{"compound": "HgZnSe2", "space_group": "I-42d", "method": "r2SCAN + spin-orbit coupling", "ΔSO [eV]": 0.30, "valence-band spin splitting [meV]": 0.00, "valence-band spin-splitting constant [eV Å]": 0.18, "conduction-electron spin splitting [meV]": 0.00}
{"compound": "tetragonal Ca4SbAsO", "space_group": "I4mm", "method": "r2SCAN + spin-orbit coupling", "ΔSO [eV]": 0.39, "valence-band spin splitting [meV]": 0.00, "conduction-electron spin splitting [meV]": 0.00}
{"compound": "triclinic CdGa2SeS3", "space_group": "P1", "method": "r2SCAN + spin-orbit coupling", "ΔSO [eV]": 0.16, "valence-band spin splitting [meV]": 9, "valence-band spin-splitting constant [eV Å]": 0.17, "conduction-electron spin splitting [meV]": 0.00, "k-linear conduction-band spin-splitting coefficient [eV Å]": 0.09}
{"compound": "triclinic C14H10N2NiO4S4", "space_group": "P-1", "method": "r2SCAN + spin-orbit coupling", "ΔSO [eV]": 0.16, "valence-band spin splitting [meV]": 0.00, "valence-band spin-splitting constant [eV Å]": 0.00, "conduction-electron spin splitting [meV]": 0.00, "k-linear conduction-band spin-splitting coefficient [eV Å]": 0.00}
{"compound": "tetragonal C12H28BrN", "space_group": "I-4", "method": "r2SCAN + spin-orbit coupling", "ΔSO [eV]": 0.42, "valence-band spin splitting [meV]": 49, "conduction-electron spin splitting [meV]": 0.00}
{"compound": "monoclinic Cu2CdSiTeSe3", "space_group": "Cm", "method": "r2SCAN + spin-orbit coupling", "ΔSO [eV]": 0.20, "valence-band spin splitting [meV]": 0.00, "valence-band spin-splitting constant [eV Å]": 0.24, "conduction-electron spin splitting [meV]": 0.00, "k-linear conduction-band spin-splitting coefficient [eV Å]": 0.32}
{"compound": "Rb3CaMg2Br9", "space_group": "P-3m1", "method": "r2SCAN + spin-orbit coupling", "ΔSO [eV]": 0.28, "valence-band spin splitting [meV]": 0.00, "valence-band spin-splitting constant [eV Å]": 0.00, "conduction-electron spin splitting [meV]": 0.00, "k-linear conduction-band spin-splitting coefficient [eV Å]": 0.00}